With r2SCAN+rVV10, we obtain for In3Y2CeTe6 [C2/m] a conventional cell volume (Z = 2) of 818.4 Å³ and a volume per atom of 34.10 Å³.
Calculations on MnNbAs [Pnma] with LDA yield a conventional cell volume of 163.8 Å³ and a number of atoms in the cell of 12.
With HISS, we obtain for Ge3N2 [R-3m] a conventional cell volume (hexagonal axes) of 188.5 Å³ and a number of formula units Z of 3.
Calculations on CeZr [R-3m] with PBEsol (remark: doubtful) yield a conventional cell volume (hexagonal axes, 6 atoms) of 143.3 Å³.
Calculations on InBP2 [P3m1] with PBE yield a conventional cell volume (Z = 1) of 73.45 Å³ and a volume per atom of 18.36 Å³.
Calculations on weberite-type La3TaO7 [Cmcm] with HSE06 yield a conventional cell volume (Z = 4) of 658.2 Å³.
With HSEsol, we obtain for sellaite (MgF2) a conventional cell volume of 64.08 Å³ and a number of atoms in the cell of 6.
With GFN1-xTB (tight binding), we obtain for In3Al3P5Bi [P3m1] a conventional cell volume (12 atoms) of 308.0 Å³.
Calculations on Ag4Mg2LaSr5 [I4/mmm] with PBEsol yield a conventional cell volume of 720.5 Å³, a number of formula units Z of 2 and a volume per atom of 30.02 Å³.
With mBEEF, we obtain for RbSeO4 [P-1] a conventional cell volume of 229.0 Å³ and a number of formula units Z of 2.
With PET-OMat-S (machine-learned potential), we obtain for Cd2SeTe [P3m1] a conventional cell volume (8 atoms) of 264.4 Å³ and a volume per atom of 33.05 Å³.
With r2SCANh, we obtain for double perovskite WCdBa2O6 a conventional cell volume (40 atoms) of 580.8 Å³.